r2SCAN+U gives Ni5MnO4(BO3)2 (Pmc2_1) a minimum boron–oxygen bond distance d_min of 1.37 angstrom, a minimum manganese–oxygen bond distance d_min of 1.92 angstrom and a minimum nickel–oxygen bond distance d_min of 1.93 angstrom.
r2SCAN predicts that Nb6W5Al (Immm) has a minimum niobium–tungsten bond distance d_min of 2.77 angstrom and a minimum niobium–aluminum bond distance d_min of 2.82 angstrom.
r2SCAN predicts that CaAgZnSn2 (I-4m2) has a minimum silver–tin bond distance d_min of 2.75 angstrom, a minimum zinc–tin bond distance d_min of 2.75 angstrom and a minimum calcium–tin bond distance d_min of 3.47 angstrom.
r2SCAN+U predicts that MnIO2 (R-3m) has a minimum iodine–oxygen bond distance d_min of 2.12 angstrom and a minimum manganese–oxygen bond distance d_min of 2.19 angstrom.
r2SCAN gives Pd2AgAu (I4/mmm) a minimum palladium–silver bond distance d_min of 2.83 angstrom and a minimum palladium–gold bond distance d_min of 2.83 angstrom.
r2SCAN predicts that PrBi2O4I (P4/mmm) has a minimum bismuth–oxygen bond distance d_min of 2.26 angstrom, a minimum praseodymium–oxygen bond distance d_min of 2.49 angstrom and a minimum bismuth–iodine bond distance d_min of 3.67 angstrom.
r2SCAN predicts that Sc4Zr2Sn3N3 (C2/c) has a minimum scandium–nitrogen bond distance d_min of 2.23 angstrom, a minimum zirconium–nitrogen bond distance d_min of 2.24 angstrom and a minimum scandium–tin bond distance d_min of 3.08 angstrom.
r2SCAN predicts that Y2NiAu (P2_1/m) has a minimum nickel–gold bond distance d_min of 2.76 angstrom, a minimum yttrium–nickel bond distance d_min of 2.90 angstrom and a minimum yttrium–gold bond distance d_min of 2.95 angstrom.
r2SCAN gives Er3Cu4Si4 (Immm) a smallest silicon–silicon separation d_min of 2.40 angstrom, a minimum copper–silicon bond distance d_min of 2.43 angstrom, a minimum erbium–silicon bond distance d_min of 2.89 angstrom and a minimum erbium–copper bond distance d_min of 2.91 angstrom.
r2SCAN+U+rVV10 gives NaMn3Cl8 (C2/m) a minimum manganese–chlorine bond distance d_min of 2.33 angstrom and a minimum sodium–chlorine bond distance d_min of 2.66 angstrom.
r2SCAN predicts that La3Co7Zn2 (R-3m) has a smallest cobalt–cobalt separation d_min of 2.50 angstrom, a minimum cobalt–zinc bond distance d_min of 2.56 angstrom, a minimum lanthanum–zinc bond distance d_min of 2.93 angstrom and a minimum lanthanum–cobalt bond distance d_min of 3.00 angstrom.
r2SCAN predicts that YPd6Cu (P4/mmm) has a minimum palladium–copper bond distance d_min of 2.71 angstrom, a smallest palladium–palladium separation d_min of 2.71 angstrom and a minimum yttrium–palladium bond distance d_min of 2.83 angstrom.